Simulation summary

anti-bixbyite Zn₃N₂ | hybrid DFT (HSE06) | magnetic moment per atom 0.0 μB per atom
SiO₂ (I-42d, no. 122) | PBE0 | magnetic moment per atom 0.0 μB per atom
La-Au compound La₄Au (I4/mmm, no. 139) | DFT (r2SCAN) | magnetic moment per atom 0.2 μB per atom
potassium lithium neptunium chloride (KLiNpCl₆) (P-31c, no. 163) | r2SCAN+rVV10 | magnetic moment per atom 0.3 μB per atom
BaAl₂O(BO₃)₂ (R32, no. 155) | hybrid DFT (HSE06) | magnetic moment per atom 0.0 μB per atom
Mo-Mn-Al compound MoMn₂Al, (110) thin film, about 8 Å thick, with Ga for the outermost Al | DFT-LDA | magnetic moment per atom 0.5 μB per atom
α-MnCl₂·4H₂O | r2SCAN+U+rVV10 | magnetic moment per atom 0.0 μB per atom
MgZr2TiN (P4/mmm) | DFT (r2SCAN) | magnetic moment per atom 0.0 μB per atom
InGa3Sb4 (P-43m) | HSE06+D3 | magnetic moment per atom 0.0 μB per atom
V-Rh-Ir compound V₃Rh₂Ir (Ima2, no. 46) | DFT (r2SCAN) | magnetic moment per atom 0.1 μB per atom
U(PO₄)Cl (Cmcm, no. 63) | r2SCAN+U | magnetic moment per atom 0.3 μB per atom
VMo₂S₅Se (P3m1, no. 156), on the lattice of WMo2S5Se | DFT (PBEsol) | magnetic moment per atom 0.1 μB per atom
Zr-Os compound Zr₁₁Os₄ (Fm-3m, no. 225) | DFT (r2SCAN) | magnetic moment per atom 0.0 μB per atom
cesium sodium rhenium nitride (Cs₃NaRe₂N₆) (Cc, no. 9) | DFT (r2SCAN) | magnetic moment per atom 0.0 μB per atom
smirnite (Bi₂O₂(TeO₃)) | HSE06+D3 | magnetic moment per atom 0.0 μB per atom
lithium yttrium indium fluoride (Li₃Y₂InF₁₂) (P2/c, no. 13) | DFT (r2SCAN) | magnetic moment per atom 0.0 μB per atom
gadolinium hafnium nitride (GdHfN₂) (R-3m, no. 166) | DFT (PBEsol) | magnetic moment per atom 1.7 μB per atom
sodium tungsten fluoride (Na₂WF₇) (C2/c, no. 15) | r2SCAN+U | magnetic moment per atom 0.0 μB per atom
USbS (P4/nmm) | DFT (r2SCAN) | magnetic moment per atom 0.9 μB per atom
La-Fe-Ag compound La₄FeAg (C2/c, no. 15) | DFT (r2SCAN) | magnetic moment per atom 0.1 μB per atom
BiMg2HfO6 (R3) | DFT (r2SCAN) | magnetic moment per atom 0.1 μB per atom
zinc manganese oxide (ZnMn₃O₇) (R-3, no. 148) | r2SCAN+U+rVV10 | magnetic moment per atom 0.8 μB per atom
CaZrO (P4/nmm) | DFT (r2SCAN) | magnetic moment per atom 0.0 μB per atom
Co-Au-Cu-In compound CoAuCu₃In (P3m1, no. 156), on the lattice of PdAuCu3In | DFT (r2SCAN) | magnetic moment per atom 0.3 μB per atom
Co2FeCl6 (Ibam) | r2SCAN+U+rVV10 | magnetic moment per atom 0.0 μB per atom
Sr-Pd-Pt compound Sr₂Pd₂Pt (Immm, no. 71) | DFT (r2SCAN) | magnetic moment per atom 0.0 μB per atom
La5AlSi2 (I4/mcm) | DFT (r2SCAN) | magnetic moment per atom 0.0 μB per atom
La2Cu(SeO3)4 (P21/c) | r2SCAN+U | magnetic moment per atom 0.0 μB per atom
MgHgMn2Te4 (R3m) | DFT (PBEsol) (remark: not the ground state) | magnetic moment per atom 1.2 μB per atom
copper chromium fluoride (CuCrF₅) (C2/c, no. 15) | r2SCAN+U | magnetic moment per atom 0.0 μB per atom
Fe-Pd-Ni compound Fe₂Pd₂Ni₅ (C2/m, no. 12), +1.5% biaxial strain in the (010) plane | hybrid DFT (HSE06) | magnetic moment per atom 1.3 μB per atom
TiPoO₄ (Cc, no. 9) | r2SCANh | magnetic moment per atom 0.0 μB per atom